DFT results

Within HSE, In2Ga4NP4As (P1) (+1% biaxial strain in the (100) plane) is found to have a volume of 21 Å³/atom.
RuIrO4 (I4_1md, #109) was studied in r²SCAN, where its averaged Ru self-IFC equals 506 N/m, its averaged Ir self-IFC equals 651 N/m and its averaged O self-IFC equals 293 N/m.